Computed values

compound, symmetry, theory, remark, result
GaBP2, P-4m2, MS2, -, unit cell volume 61.79 Å³; number of atoms in the cell 4
Cr3MoS6, R-3, DFT (r2SCAN), -, unit cell volume (hexagonal axes) 531.9 Å³; number of atoms in the cell 30
Sr2Rh3Sn, R-3m, DFT (r2SCAN), -, "unit cell volume (hexagonal axes, 18 atoms) 370.3 Å³; volume per atom 20.57 Å³"
Sc₃In₂GaN₆, P3m1, PET-MAD-S 1.6 (machine-learned potential), -, unit cell volume 171.4 Å³; number of formula units Z 1
ScMnSi, P4/nmm, DFT (r2SCAN), -, unit cell volume 100.3 Å³; number of atoms in the cell 6; volume per atom 16.71 Å³
InGaBi2, P4/mmm, SevenNet-0 (machine-learned potential), -, unit cell volume (4 atoms) 113.7 Å³
Ba2SnAsBi, Cmc21, DFT (r2SCAN), -, unit cell volume (Z = 4) 755.0 Å³
hexagonal diamond Sn, P63/mmc, GFN1-xTB (tight binding), -, unit cell volume (4 atoms) 138.1 Å³; volume per atom 34.52 Å³
ZnCdIn4O8, F-43m, MACE-MPA-0 (machine-learned potential), -, unit cell volume (56 atoms) 776.1 Å³; volume per atom 13.86 Å³
Co₃NiSi₄, R3, GFN1-xTB (tight binding), -, "unit cell volume (hexagonal axes, 24 atoms) 280.5 Å³"
AlBNP, P3m1, PET-OMat-S (machine-learned potential), -, unit cell volume (4 atoms) 46.56 Å³
CaZrP₂O₈, P-3m1, DFT (r2SCAN), -, unit cell volume (Z = 1) 158.2 Å³
SrCaMoO₅, P2₁/c, DFT (r2SCAN), -, unit cell volume 421.1 Å³; number of atoms in the cell 32
Mg6TiO8, Cmcm, hybrid DFT (HSE06), -, unit cell volume 592.8 Å³; number of formula units Z 4
GaHf₃N₅, Imm2, DFT (r2SCAN), -, unit cell volume (54 atoms) 676.1 Å³
Nb3Co, Fm-3m, MACE-MPA-0 (machine-learned potential), -, unit cell volume 259.0 Å³; number of formula units Z 4
NaLiAgSb, F-43m, B1WC, -, unit cell volume (16 atoms) 311.1 Å³
Ta₂NbC₃, I4/mmm, DFT-PBEsol, -, unit cell volume (12 atoms) 131.8 Å³; volume per atom 10.98 Å³
Pb₂HgH₆, I4/mmm, DFT-PBEsol, -, unit cell volume 216.2 Å³; number of formula units Z 2
Pt₃Se₄Te₂, C2/m, PET-OMAD-S (machine-learned potential), doubtful: it relaxed to a cell whose proportions differ from the given one's by over 8%, unit cell volume 387.2 Å³; number of atoms in the cell 18
Cu₂MnGa, Fm-3m, r2SCAN-L, -, unit cell volume 207.7 Å³; number of formula units Z 4
Pt₂Cu₃Al₂, R3m, EAM (force field), doubtful: it relaxed to a cell whose proportions differ from the given one's by over 8%, unit cell volume (hexagonal axes) 288.2 Å³; number of formula units Z 3
Nb₂Si, I4/mcm, DFT-PBEsol, -, unit cell volume (12 atoms) 191.9 Å³; volume per atom 15.99 Å³
KTlCu₄Nb₂S₈, Pm, MACE-MPA-0 (machine-learned potential), -, unit cell volume 394.0 Å³; number of atoms in the cell 16
RbNaI₂O₆, Pm, hybrid DFT (HSE06), -, unit cell volume 192.4 Å³; number of formula units Z 1
RbHgP, P4/nmm, DFT (r2SCAN), -, unit cell volume (Z = 2) 170.0 Å³
FeRh₂Ag, P4/mmm, DFT-PBEsol, not the ground state, unit cell volume 54.35 Å³; number of formula units Z 1; volume per atom 13.59 Å³
Ca₃La₆B₂CSn₃, C2/m, PET-OMAD-S (machine-learned potential), -, unit cell volume (30 atoms) 817.5 Å³; volume per atom 27.25 Å³
LaRuAuP₂, P4/nmm, DFT (r2SCAN), -, unit cell volume 188.2 Å³; number of atoms in the cell 10
Sc₂NiPdC, P4/mmm, DFT (r2SCAN), -, unit cell volume (5 atoms) 74.80 Å³
Ti2PdAu3, P4mm, DFT-PBEsol, -, unit cell volume (Z = 1) 96.10 Å³
Mg₂ZnO₃, C2/m, PET-OMAD-S (machine-learned potential), -, unit cell volume 227.8 Å³; number of atoms in the cell 24